Computed values

At the PBEsol level, Mg₄SeTe₃ (R3m, no. 160) (-2.4% biaxial strain in the (0001) plane) shows a strain energy of 7.554 meV per atom and a ⟨σ_∥⟩ (tension positive) of -1.638 GPa.

According to r²SCAN, the (1 1 0) face of Ag₂SbBS₄ (Pmn2₁, no. 31) (outermost layer BS, subsurface S, from the bulk band edges) has a surface IP of 5.65 eV.